With r²SCAN, we obtain for Hf6PtSb2 in P-62m an exothermicity of the reaction with Mg(s) of 0.00 eV per Mg atom and a first-step mass gain due to Mg uptake of 0.0 %. Calculations on Al2HoPt in Cmcm with r²SCAN yield an exothermicity of the reaction with Mg(s) of 0.00 eV per Mg atom and a first-step mass gain due to Mg uptake of 0.0 %.